Calculated properties

- TbCu3Fe4O12 in Im-3: r²SCAN+U shifted to the HSE06 gap optical absorption coefficient for vertical transitions at a wavelength of 589 nm 2.9 per μm, ideal solar cell efficiency for a 0.5 μm thick absorber with direct absorption only 21.1 %
- Ba2ZnTeO6 in Fm-3m: r²SCAN shifted to the HSE06 gap optical absorption coefficient for vertical transitions at a wavelength of 589 nm 0.00 per μm, ideal solar cell efficiency for a 0.5 μm thick absorber with direct absorption only 2.6 %